Computed values

HSE06 gives GaIn3S3Se3 (R3) a conventional cell volume (hexagonal axes) of 681.9 Å³ and a number of formula units Z of 3.

HSEsol predicts that alpha-quartz-type GaAsO4 (P3121) has a conventional cell volume (Z = 3) of 247.7 Å³.

vdW-DF2 gives Ag3LaSb2 (P-3m1) a conventional cell volume of 164.0 Å³ and a number of atoms in the cell of 6.

PBE gives Ni2Ta (I4/mmm) a conventional cell volume of 79.09 Å³, a number of atoms in the cell of 6 and a volume per atom of 13.18 Å³.

PBE predicts that Cd3HgSe4 (Pm) has a conventional cell volume of 240.8 Å³ and a number of formula units Z of 1.

PBE predicts that MnBiO3 (R3m) has a conventional cell volume (hexagonal axes) of 194.7 Å³, a number of atoms in the cell of 15 and a volume per atom of 12.98 Å³.

PBEsol predicts that Ta2LiRbO6 (R3m) has a conventional cell volume (hexagonal axes) of 382.6 Å³, a number of formula units Z of 3 and a volume per atom of 12.75 Å³.

r2SCAN gives SrZrO3 (R-3) a conventional cell volume (hexagonal axes, 30 atoms) of 449.7 Å³ and a volume per atom of 14.99 Å³.